Formula  Symmetry  System  Functional  Remark  Result
Cd$_{3}$MgS$_{3}$Te  Pmn2$_{1}$, orthorhombic  -  HSE06  -  calculated band gap 2.35 eV
GdLiSi$_{2}$  Pnma, orthorhombic  -  r2SCAN  -  net magnetic moment 1.82 μB/atom
HfScCuS$_{4}$  Imma, orthorhombic  n-type carriers  r²SCAN+SOC  The undoped crystal's own electrons and holes change the coefficient by 10 μV/K or more up to 10¹⁸ per cm³ at 300 K, up to 10¹⁹ at 600 K and up to 10¹⁹ at 900 K, and the second set's often at heavier doping and lower temperature too. Those values hang on the gap, and on giving electrons and holes the same relaxation time. r2SCAN usually makes a gap too narrow. HSE06 gives these bands a gap of 0.89 eV  highest power factor over relaxation time (300 K) 2.1 ×10¹⁰ W/(m K² s); highest power factor over relaxation time (600 K) 11 ×10¹⁰ W/(m K² s); highest power factor over relaxation time (900 K) 26 ×10¹⁰ W/(m K² s)
Bi$_{2}$In$_{2}$Sr  P6$_{3}$/mmc, hexagonal  -  r²SCAN+rVV10  -  shear modulus 20.1 GPa; Young's modulus 51.1 GPa; Poisson ratio 0.27; density 6.87 g/cm³; hydrostatic bulk modulus 36.9 GPa; universal anisotropy index 0.02
Cu$_{4}$Hf$_{2}$YSi$_{4}$  Immm, orthorhombic  -  r2SCAN  -  states at the Fermi level per eV per atom of its element (Y 4d) 0.69; states at the Fermi level per eV per atom of its element (Hf 5d) 0.92; states at the Fermi level per eV per atom of its element (Cu 3d) 0.097; states at the Fermi level per eV per atom of its element (Si 3p) 0.16
TiAl3-type InPd$_{3}$  -  +2% equibiaxial strain in (110), other strain components zero  HSE06  without LO-TO splitting  highest zone-center phonon frequency 180 cm-1
ZnPd$_{2}$  I4/mmm, tetragonal  -  r2SCAN  -  resistivity times mean free path along worst axis 10.3 ×10⁻¹⁶ Ω m²
PbMgOsO6  P312  -  r2SCAN  -  interband ε2 (3 eV) 9.0; interband ε2 (5 eV) 1.7
Cu$_{2}$GeSeS$_{2}$  Cc, monoclinic  -  r²SCAN+rVV10  -  density 4.98 g/cm³; energy above competing phases 2 meV/atom; cohesive energy 3.91 eV/atom
TiNi$_{3}$O$_{5}$  R-3m, rhombohedral  -  r²SCAN+U  the magnetic order is undecided  largest atomic moment 1.69 μB; magnetisation 0.38 T; lead of parallel spins over the best other order -50 meV per magnetic atom
Ag2MgGeS4  I-42m  temperature: 900, bands: hse06, carriers: holes, doping: 19  strained cells' levels (r²SCAN, without spin-orbit coupling)  -  holes' deformation potential 1.8 eV
ZnAs2Te  R3m  +1% biaxial strain in the (0001) plane, other dimensions held  r²SCAN+D3(BJ)  -  hole mass (harmonic mean over directions) 0.275 m_e; energy relative to the unstrained cell 1.880 meV/atom; mean in-plane stress, positive in tension 1.289 GPa
AuCuNi$_{2}$N  P4/mmm, tetragonal  -  r2SCAN  -  formation energy -0.02 eV/atom
ZrSrO$_{3}$  Imma, orthorhombic  mobile holes (h⁺)  HSE06+SOC  -  Seebeck coefficient at 300 K (doping 1e+18 per cm³) 696 μV/K; Seebeck coefficient at 300 K (doping 1e+19 per cm³) 498 μV/K; Seebeck coefficient at 300 K (doping 1e+20 per cm³) 308 μV/K; Seebeck coefficient at 300 K (doping 1e+21 per cm³) 155 μV/K
(100)-oriented tetragonal SrAu2ZnSn surface  I-4m2, #119  film thickness 11.0 Å  HSE06  -  calculated band gap 0.00 eV
Zr$_{2}$P$_{3}$NO$_{13}$  Cc, monoclinic  start: HSE06  G₀W₀@HSE06  -  least direct gap by G0W0 from HSE06 4.97 eV; excess of the least direct gap over the band gap by G0W0 from HSE06 0.02 eV
Ga$_{2}$O$_{6}$BrCl  R3m, rhombohedral  -  PBEsol  without LO-TO splitting  highest zone-center phonon frequency 896 cm-1
Sn3P2Se6  P-3  -  WC  -  volume 26.4 Å³/atom
CuOHF(11-1) slab  P2$_{1}$/c, monoclinic  terminated by F over Cu  r²SCAN+rVV10  -  empty surface states below conduction bottom 0.19 eV; tensile surface stress averaged over directions -0.1 N/m
Mn3O(SeO3)3  C2/m  -  r²SCAN+U  -  electrons per atom (filled shells, Mn 3d) 4.9; band centre from the Fermi level (filled shells, Mn 3d) -3.86 eV; electrons per atom (filled shells, Se 4p) 2.0; band centre from the Fermi level (filled shells, Se 4p) -6.10 eV; electrons per atom (filled shells, O 2p) 4.8; band centre from the Fermi level (filled shells, O 2p) -4.20 eV
SrPdIn2  Cmcm  (170) surface  r2SCAN  -  work function 3.11 eV
Ge  I4/mmm, tetragonal  -  HSE06  -  calculated band gap 0.20 eV
ordered Ba$_{1.5}$Ca$_{0.5}$Pd  C2/m, monoclinic  -  r²SCAN+rVV10  -  nearest neighbours (Ca–Pd) 2.93 Å; nearest neighbours (Ba–Pd) 3.04 Å
FePt5Sb  P4/mmm  -  r2SCAN  -  nearest neighbours (Pt–Sb) 2.71 Å; nearest neighbours (Fe–Pt) 2.74 Å; nearest neighbours (Pt–Pt) 2.74 Å